DFT results

- AgNiSbS3 (space group P2_12_12_1, no. 19), point defect H_i: r2SCAN with HSE06 band edges (remark: further charges may be stable) zero phonon line (hole capture at charge -1) 1.11 eV, relaxation energy (hole capture at charge -1) 0.18 eV, mean phonon energy (hole capture at charge -1) 78 meV, classical barrier to nonradiative capture (hole capture at charge -1) 1.23 eV, emission peak if radiative (hole capture at charge -1) 0.93 eV, emission width at 300 K (hole capture at charge -1) 0.29 eV
- anatase (TiO2), point defect Ar_i: r2SCAN with HSE06 band edges zero phonon line (electron capture at charge +1) 2.29 eV, relaxation energy (electron capture at charge +1) 0.99 eV, mean phonon energy (electron capture at charge +1) 52 meV, classical barrier to nonradiative capture (electron capture at charge +1) 0.43 eV, emission peak if radiative (electron capture at charge +1) 1.30 eV, emission width at 300 K (electron capture at charge +1) 0.61 eV
- MoSeS (space group P-3m1, no. 164), point defect Se_Mo: r2SCAN+rVV10 with HSE06 band edges (remark: further charges may be stable) zero phonon line (hole capture at charge -1) 0.65 eV, relaxation energy (hole capture at charge -1) 0.04 eV, emission peak if radiative (hole capture at charge -1) 0.61 eV, emission width at 300 K (hole capture at charge -1) 0.11 eV
- AlPS4 (space group P-42c, no. 112), point defect H_i: r2SCAN+rVV10 with HSE06 band edges (remark: further charges may be stable) zero phonon line (hole capture at charge -1) 1.91 eV, relaxation energy (hole capture at charge -1) 0.70 eV, emission peak if radiative (hole capture at charge -1) 1.21 eV, emission width at 300 K (hole capture at charge -1) 0.49 eV
- zinc blende AlP, point defect Al_P: HSE (remark: further charges may be stable) zero phonon line (hole capture at charge 0) 1.16 eV, relaxation energy (hole capture at charge 0) 0.37 eV, mean phonon energy (hole capture at charge 0) 36 meV, lower bound on the Huang Rhys factor (hole capture at charge 0) 10.3, classical barrier to nonradiative capture (hole capture at charge 0) 0.42 eV, emission peak if radiative (hole capture at charge 0) 0.79 eV
- Ca2SiB2O7 (space group P-421m), B on Si's site: r2SCAN with HSE06 band edges (remark: further charges may be stable) zero phonon line (electron capture at charge 0) 5.98 eV, relaxation energy (electron capture at charge 0) 1.60 eV, mean phonon energy (electron capture at charge 0) 95 meV, lower bound on the Huang Rhys factor (electron capture at charge 0) 16.9, classical barrier to nonradiative capture (electron capture at charge 0) 3.01 eV, emission peak if radiative (electron capture at charge 0) 4.39 eV
- AgAlGe2O6 (space group C2/c), N on O's site, site 8f at 0.15 0.46 0.47: r2SCAN with HSE06 band edges (remark: further charges may be stable) zero phonon line (electron capture at charge 0) 1.66 eV, relaxation energy (electron capture at charge 0) 0.86 eV, mean phonon energy (electron capture at charge 0) 66 meV, classical barrier to nonradiative capture (electron capture at charge 0) 0.18 eV, emission peak if radiative (electron capture at charge 0) 0.80 eV, emission width at 300 K (electron capture at charge 0) 0.61 eV
- ZnAl2GeN4 (space group I-42m), Li on Zn's site: r2SCAN with HSE06 band edges (remark: further charges may be stable) zero phonon line (electron capture at charge 0) 3.28 eV, relaxation energy (electron capture at charge 0) 0.76 eV, mean phonon energy (electron capture at charge 0) 67 meV, lower bound on the Huang Rhys factor (electron capture at charge 0) 11.3, classical barrier to nonradiative capture (electron capture at charge 0) 2.11 eV, emission peak if radiative (electron capture at charge 0) 2.53 eV
- hexagonal YInO3 (space group P6_3cm, no. 185), point defect V_O, 6c position, (x, y, z) = (0.31, 0, 0.1): DD-RSH-CAM (remark: further charges may be stable) zero phonon line (hole capture at charge +1) 3.71 eV, relaxation energy (hole capture at charge +1) 1.15 eV, mean phonon energy (hole capture at charge +1) 51 meV, lower bound on the Huang Rhys factor (hole capture at charge +1) 22.6, classical barrier to nonradiative capture (hole capture at charge +1) 1.43 eV, emission peak if radiative (hole capture at charge +1) 2.56 eV
- chalcopyrite MgSnSb2, point defect O_Sb: r2SCAN+rVV10 with HSE06 band edges zero phonon line (electron capture at charge 0) 0.70 eV, relaxation energy (electron capture at charge 0) 0.31 eV, mean phonon energy (electron capture at charge 0) 16 meV, lower bound on the Huang Rhys factor (electron capture at charge 0) 19.3, classical barrier to nonradiative capture (electron capture at charge 0) 0.12 eV, emission peak if radiative (electron capture at charge 0) 0.39 eV
- bixbyite Y2O3, point defect Mn_i: HSE zero phonon line (electron capture at charge +3) 4.20 eV, relaxation energy (electron capture at charge +3) 1.87 eV, mean phonon energy (electron capture at charge +3) 61 meV, lower bound on the Huang Rhys factor (electron capture at charge +3) 30.5
- sillimanite (Al2SiO5) (space group Pnma, no. 62), point defect Mg_Al, position 4a, x/a = 0, y/b = 0, z/c = 0: r2SCAN with HSE06 band edges (remark: further charges may be stable) zero phonon line (electron capture at charge 0) 4.99 eV, relaxation energy (electron capture at charge 0) 1.63 eV, mean phonon energy (electron capture at charge 0) 68 meV, lower bound on the Huang Rhys factor (electron capture at charge 0) 23.9, classical barrier to nonradiative capture (electron capture at charge 0) 1.74 eV, emission peak if radiative (electron capture at charge 0) 3.37 eV